DFT results

We ran SevenNet-l3i5 (machine-learned potential) on tetragonal Ru2NiSnSi2 [P4/mmm, No. 123] (remark: doubtful: it relaxed to a cell whose proportions differ from the given one's by over 8%) and found that its cell volume is 86.14 Å³ and its number of formula units Z is 1. When WTi2Ge2Si4 [C2/m] is calculated with PET-MAD-S 1.6 (machine-learned potential), the cell volume is 258.5 Å³, the number of atoms in the cell is 18 and the volume per atom is 14.36 Å³. When trigonal Ga2AlAsSb2 [P3m1, No. 156] is calculated with DFT-PBEsol, the cell volume is 161.2 Å³ and the number of formula units Z is 1. We ran rVV10 on monoclinic Bi2S2Te [C2/m, No. 12] (remark: doubtful: it relaxed to a cell whose proportions differ from the given one's by over 8%) and found that its cell volume (Z = 2) is 297.4 Å³ and its volume per atom is 29.74 Å³. We ran MACE-MPA-0 (machine-learned potential) on La2Rh2Au [P2/m] and found that its cell volume (Z = 1) is 117.4 Å³. When GdZrTaB6 [P63/mmc] is calculated with DFT-r2SCAN, the cell volume (Z = 2) is 187.7 Å³. We ran SevenNet-l3i5+D3(BJ) (machine-learned potential) on BaMgAsF [P4/nmm] and found that its cell volume is 183.4 Å³ and its number of formula units Z is 2. When Nb2SnC MAX phase [P63/mmc] is calculated with BEEF-vdW, the cell volume (8 atoms) is 129.0 Å³. When Bh-ordered CoPt is calculated with MEAM (force field), the cell volume (Z = 1) is 27.26 Å³. When orthorhombic Zn2NCl [Pna2_1, No. 33] is calculated with DFT-r2SCAN, the cell volume (16 atoms) is 270.1 Å³ and the volume per atom is 16.88 Å³. When rhombohedral Rb2AuCl [R-3m, No. 166] is calculated with BLYP, the cell volume (hexagonal axes) is 526.0 Å³ and the number of atoms in the cell is 12. We ran DFT-r2SCAN on rhombohedral Ca10Al6Ge9 [R-3m, No. 166] and found that its cell volume (hexagonal axes, Z = 6) is 3507 Å³.